With HSE06, we obtain for Bi3TeSe3 in P21/m, #11 a calculated band gap with spin-orbit coupling of 0.00 eV.